When TiPN3 (P-1, no. 2) is calculated with DFT-r2SCAN, the cell volume is 98.20 Å³ and the number of formula units Z is 2.
We ran DFT-r2SCAN on PtRh2O4 (P21/c, no. 14) and found that its volume of the conventional unit cell (14 atoms) is 155.1 Å³ and its volume per atom is 11.08 Å³.
When InSbS2 (C2/m, no. 12) is calculated with DFT-PBEsol, the volume of the conventional unit cell (16 atoms) is 414.7 Å³.
When A15 Ti3Au is calculated with DFT-PBEsol, the volume of the unit cell is 128.1 Å³, the number of formula units Z is 2 and the volume per atom is 16.01 Å³.
When Mg4SeTe3 (R3m, no. 160) is calculated with DFT-HSE06, the volume of the unit cell (hexagonal axes, 24 atoms) is 763.4 Å³.
When CoCu5 (P2/m, no. 10) is calculated with MACE-MPA-0 (machine-learned potential), the unit-cell volume is 70.98 Å³ and the number of formula units Z is 1.
We ran DFT-r2SCAN on ScGaO3 (P63cm, no. 185) and found that its unit cell volume is 326.1 Å³ and its number of atoms in the cell is 30.
We ran PBE+D3(BJ) on ZnSnO2 (P4mm, no. 99) and found that its cell volume V is 67.07 Å³ and its number of atoms in the cell is 4.
We ran DFT-r2SCAN on Hf3Os2Bi (P4/mmm, no. 123) and found that its unit cell volume is 118.9 Å³, its number of atoms in the cell is 6 and its volume per atom is 19.82 Å³.
We ran DFT-PBEsol on Ni2Se3 (P21/m) and found that its volume of the unit cell is 167.6 Å³ and its number of formula units Z is 2.
When K3Ir2H9 (R-3c) is calculated with DFT-r2SCAN, the unit-cell volume (hexagonal axes, 84 atoms) is 1231 Å³.
We ran DFT-PBEsol on Ho3Fe6Cu2Sn4 (P63mc, no. 186) and found that its unit cell volume is 506.1 Å³, its number of formula units Z is 2 and its volume per atom is 16.87 Å³.